Computed values

We ran r2SCAN+rVV10 on NbO4Y [Cmc21] and found that its hole conductivity effective mass (directional harmonic mean) is 2.079 m_0.

When SrIn2S2Se2 [Cccm] is calculated with SG4, the hole conductivity effective mass (directional harmonic mean) is 0.777 m_0.

We ran LDA on LiInS2 [P3m1] and found that its hole conductivity effective mass (directional harmonic mean) is 0.636 m_0.

We ran r2SCAN on AlNaSe4Zn2 [Aem2] (remark: doubtful) and found that its hole conductivity effective mass (directional harmonic mean) is 1.190 m_0.

We ran PBEsol on Ba4Hf3O10 [I4/mmm] (-3% [001] uniaxial strain, lateral dimensions fixed) (remark: doubtful) and found that its hole conductivity effective mass (directional harmonic mean) is 1.927 m_0.

When ordered HgAs1.25P0.75 [P1] is calculated with HSE06 (remark: doubtful), the hole conductivity effective mass (directional harmonic mean) is 0.489 m_0.

When O3SiSr [R-3m] is calculated with revTPSS, the hole conductivity effective mass (directional harmonic mean) is 1.339 m_0.

We ran r2SCAN+D3(BJ) on C4H5NO4S [P-1] ((100) biaxial strain, ε∥ = +2%, ε⊥ = 0) and found that its hole conductivity effective mass (directional harmonic mean) is 5.275 m_0, its energy relative to the unstrained structure is 0.610 meV/atom and its mean in-plane stress σ∥ (positive = tensile) is 0.461 GPa.

When cubic Hf3N4 [I-43d] ([111] axis strained uniaxially by +2.4%) is calculated with r2SCAN, the hole conductivity effective mass (directional harmonic mean) is 0.569 m_0, the energy relative to the unstrained structure is 4.579 meV/atom and the uniaxial stress (+ tensile, − compressive) is 5.323 GPa.

When As6BiPRu4 [Cm] is calculated with LDA (remark: doubtful: the gap is so narrow that the bands may be inverted), the hole conductivity effective mass (directional harmonic mean) is 0.289 m_0.

We ran PBEsol on Rb2Zn2OSe2 [C2/m] and found that its hole conductivity effective mass (directional harmonic mean) is 0.572 m_0, its shear modulus (VRH average) is 18.55 GPa, its isotropic Young's modulus in the Voigt–Reuss–Hill (VRH) scheme is 46.31 GPa, its highest zone-center phonon frequency of the computed cell is 636.3 cm^-1, its Poisson's ratio (Voigt–Reuss–Hill average) is 0.248 and its polycrystalline longitudinal sound velocity is 3.391 km/s.

We ran PBEsol on KAlSiO4 [I-4] (-1% biaxial strain in the (001) plane) and found that its hole conductivity effective mass (directional harmonic mean) is 2.579 m_0, its median optical transition energy is 12.39 eV, its energy relative to the unstrained structure is 1.089 meV/atom and its mean in-plane stress σ∥ (positive = tensile) is -0.969 GPa.

We ran HSE06 on BaBi2HfO6 [R3] (+0.75% shear strain between [0001] and [1-100]) (remark: doubtful) and found that its hole conductivity effective mass (directional harmonic mean) is 1.949 m_0.

We ran r2SCAN on MgCdZn5O7 [R3m] and found that its hole conductivity effective mass (directional harmonic mean) is 0.786 m_0.

When ordered Cd0.125Mg0.875S0.75Se0.25 [P3m1] is calculated with LDA, the hole conductivity effective mass (directional harmonic mean) is 0.619 m_0.

When C18H10Cl2O2S2 [P-1] (at a pressure of 0.5 GPa) is calculated with r2SCAN+D3(BJ) (remark: doubtful), the hole conductivity effective mass (directional harmonic mean) is 4.948 m_0.

We ran PBEsol on BaMg2H6 [P4/mmm] (remark: doubtful) and found that its hole conductivity effective mass (directional harmonic mean) is 0.626 m_0.

When In5SnAsP2Te [P1] is calculated with r2SCAN, the hole conductivity effective mass (directional harmonic mean) is 0.075 m_0.

We ran PBEsol+SOC on Al2CaS4 [I422] (remark: doubtful) and found that its hole conductivity effective mass (directional harmonic mean) is 1.086 m_0.

When BaILaO6 [P312] is calculated with PBEsol+D3(BJ), the hole conductivity effective mass (directional harmonic mean) is 1.418 m_0.

When AlH2K [Cmcm] is calculated with r2SCAN (remark: doubtful), the hole conductivity effective mass (directional harmonic mean) is 0.339 m_0.

When Ag3C6CdKN6 [P312] is calculated with HLE16, the hole conductivity effective mass (directional harmonic mean) is 1.867 m_0.

When Ge6O8Si [F-43m] is calculated with r2SCAN (remark: doubtful), the hole conductivity effective mass (directional harmonic mean) is 3.463 m_0.

We ran r2SCAN on Ba3ZnAs2O [P4/mmm] (at 0.5 GPa) and found that its hole conductivity effective mass (directional harmonic mean) is 0.333 m_0 and its median optical transition energy is 4.293 eV.

We ran HSE06 on Ba4Bi3Hg4K4Sb [P-43m] and found that its hole conductivity effective mass (directional harmonic mean) is 0.295 m_0 and its E_mix (ref. KBaHgBi and KBaHgSb, both F-43m) is 0.102 meV/atom.

We ran PBEsol on Br6InNaSr2 [R3] and found that its hole conductivity effective mass (directional harmonic mean) is 4.378 m_0, its shear modulus (VRH average) is 5.21 GPa, its isotropic Young's modulus in the Voigt–Reuss–Hill (VRH) scheme is 14.37 GPa, its elastic stiffness coefficient c11 is 27.28 GPa, its elastic stiffness coefficient c12 is 18.15 GPa and its elastic stiffness coefficient c13 is 16.37 GPa.

We ran LDA on ZnCdSb4 [Pc] and found that its hole conductivity effective mass (directional harmonic mean) is 0.292 m_0, its shear modulus (VRH average) is 20.72 GPa, its isotropic Young's modulus in the Voigt–Reuss–Hill (VRH) scheme is 53.90 GPa, its highest zone-center phonon frequency of the computed cell is 210.3 cm^-1, its E_mix (ref. ZnSb2 and CdSb2, both Pna21) is 5.469 meV/atom and its Poisson's ratio (Voigt–Reuss–Hill average) is 0.301.

We ran PBEsol on F6LiTiTl [P312] and found that its hole conductivity effective mass (directional harmonic mean) is 1.208 m_0, its shear modulus (VRH average) is 11.97 GPa, its isotropic Young's modulus in the Voigt–Reuss–Hill (VRH) scheme is 31.55 GPa, its elastic stiffness coefficient c11 is 50.05 GPa and its elastic stiffness coefficient c12 is 22.52 GPa.

We ran r2SCAN+rVV10 on C16H4Cl4N4 [P-1] and found that its hole conductivity effective mass (directional harmonic mean) is 1.200 m_0.

We ran r2SCAN on Rb2HfClBr5 [I4mm] (remark: doubtful) and found that its hole conductivity effective mass (directional harmonic mean) is 1.163 m_0.

We ran HSE06 on LuGe2NbO8 [I-4] (remark: doubtful) and found that its hole conductivity effective mass (directional harmonic mean) is 1.478 m_0.

When ordered BaZn0.75Hg0.25As [P1] is calculated with r2SCAN (remark: doubtful), the hole conductivity effective mass (directional harmonic mean) is 0.860 m_0.